Simulation summary

Formula	Space group	Functional	Result
Ca2Mg2AgAu3Zn2	C2, monoclinic	DFT (PBEsol)	unit cell volume 411.2 Å³; number of atoms in the cell 20
stannite CZGeS	I-42m, tetragonal	DFT (PBEsol)	unit cell volume (16 atoms) 290.8 Å³
SiSn	Pmma, orthorhombic	PET-MAD-S 1.6 (machine-learned potential)	unit cell volume 108.1 Å³; number of formula units Z 2
CoMoN2	R3m, rhombohedral	DFT (r2SCAN)	unit cell volume (hexagonal axes, 12 atoms) 122.4 Å³; volume per atom 10.20 Å³